DFT results

r²SCAN run on Pt3Rh3Zr2 (No. 47) finished: second-order elastic constant C11 = 366 GPa, second-order elastic constant C12 = 176 GPa, second-order elastic constant C13 = 175 GPa, second-order elastic constant C22 = 365 GPa, second-order elastic constant C23 = 176 GPa, second-order elastic constant C33 = 361 GPa